compound & space group & functional & states at the Fermi level [per eV per atom] \\
\hline
Hf-Co-Cu compound HfCo$_4$Cu & F$\bar{4}$3m & r²SCAN & 1.02 \\
cobalt(III) bromide & C2/m & r2SCAN+U+rVV10 & 0.84 \\
Co4GeAs3 & Pm & r²SCAN & 0.36 \\
Y5Te4Se & I4/mmm & r2SCAN+rVV10 & 0.45 \\
Ag-Au-Ga compound Ag$_2$Au$_6$Ga & Immm & r²SCAN & 0.24 \\
Ba-In-Bi compound BaIn$_2$Bi & P4/mmm & r2SCAN+rVV10 & 0.48 \\
HfTiZn4 & F-43m & r²SCAN & 0.38 \\
Ta10Ge6B & P-31m & r²SCAN & 0.37 \\
Sc-Co-Ga compound Sc$_2$Co$_4$Ga$_3$ & Cmce & r²SCAN & 0.48 \\
GaGe$_2$Si & I$\bar{4}$2d & r²SCAN & 0.50 \\
Sc-Fe-Pd compound ScFePd$_6$ & P4/mmm & r²SCAN & 0.58 \\
Cr-Rh-Ir compound Cr$_2$RhIr$_5$ & Amm2 & r²SCAN & 0.76 \\